## tetragonal strontium stannate (I4/mcm)
LDA results
unit-cell volume (Z = 4): 258.0 Å³
volume per atom: 12.90 Å³

## cubic CdAg (Pm-3m)
LDA results
unit-cell volume: 34.61 Å³
number of atoms in the cell: 2
volume per atom: 17.31 Å³

## orthorhombic CaAg (Cmcm)
PET-OMat-S (machine-learned potential) results
unit-cell volume: 219.0 Å³
number of atoms in the cell: 8

## MgO (Fm-3m)
r2SCAN+rVV10 results
unit-cell volume (8 atoms): 73.84 Å³

## rhombohedral ZnSb<sub>2</sub>S (R3m)
optB88-vdW results
unit-cell volume (hexagonal axes, 12 atoms): 338.8 Å³

## V (Im-3m)
PET-MAD-S 1.6 (machine-learned potential) results
unit-cell volume (2 atoms): 26.94 Å³

## orthorhombic Mg<sub>2</sub>GaAsN<sub>4</sub> (Pmn2<sub>1</sub>)
PET-MAD-S 1.6 (machine-learned potential) results
unit-cell volume: 188.7 Å³
number of formula units Z: 2

## Ba2Ge2BN (Ama2)
r2SCAN+rVV10 results
unit-cell volume (48 atoms): 1186 Å³

## wurtzite AlAs (P63mc)
LDA results
unit-cell volume (Z = 2): 89.27 Å³
volume per atom: 22.32 Å³

## orthorhombic Y<sub>4</sub>BiTe<sub>3</sub> (Pmmm)
r2SCAN results
unit-cell volume (8 atoms): 239.0 Å³

## cubic antiperovskite Ca<sub>3</sub>GeO
r2SCAN results
unit-cell volume (Z = 1): 104.1 Å³

## trigonal ZrNb<sub>2</sub>WS<sub>8</sub> (P3m1)
GFN1-xTB (tight binding) results
remark: doubtful: it relaxed to a cell whose proportions differ from the given one's by over 8%
unit-cell volume (12 atoms): 215.0 Å³

## hexagonal TiCuSb (P6<sub>3</sub>/mmc)
PBE results
unit-cell volume (Z = 2): 102.3 Å³
volume per atom: 17.04 Å³

## orthorhombic In<sub>2</sub>S (indium(I) sulfide) (Cmcm)
SCAN+rVV10 results
unit-cell volume: 290.1 Å³
number of formula units Z: 4

## tetragonal La<sub>4</sub>ZrN<sub>5</sub> (I4)
r2SCAN results
unit-cell volume (Z = 2): 344.8 Å³

## dhcp Co (P63/mmc)
EAM (force field) results
unit-cell volume (4 atoms): 44.92 Å³

## tetragonal Sr<sub>2</sub>PdPt (P4/mmm)
r2SCAN results
unit-cell volume (4 atoms): 99.84 Å³
volume per atom: 24.96 Å³

## monoclinic NaAlP<sub>2</sub>O<sub>7</sub> (sodium aluminium diphosphate) (P2<sub>1</sub>/c)
r2SCAN results
unit-cell volume (Z = 4): 479.6 Å³

## orthorhombic MgSiAsP (I2<sub>1</sub>2<sub>1</sub>2<sub>1</sub>)
r2SCAN+rVV10 results
unit-cell volume (16 atoms): 350.6 Å³

## orthorhombic RbMnO<sub>4</sub> (rubidium permanganate) (Pnma)
r2SCAN results
unit-cell volume: 410.5 Å³
number of atoms in the cell: 24
volume per atom: 17.11 Å³

## Bi2Ge2O7 (Fd-3m)
HSE06 results
unit-cell volume: 1042 Å³
number of formula units Z: 8

## monoclinic In<sub>2</sub>Te<sub>5</sub> (diindium pentatelluride) (C2/m)
r2SCAN results
remark: doubtful: it relaxed to a cell whose proportions differ from the given one's by over 8%
unit-cell volume (14 atoms): 470.1 Å³

## triclinic MgZnCd<sub>3</sub>Te<sub>5</sub> (P1)
PET-OMat-S (machine-learned potential) results
unit-cell volume: 345.0 Å³
number of formula units Z: 1

## monoclinic SnTe<sub>5</sub> (P2/m)
PET-MAD-S 1.6 (machine-learned potential) results
unit-cell volume: 197.7 Å³
number of atoms in the cell: 6
volume per atom: 32.94 Å³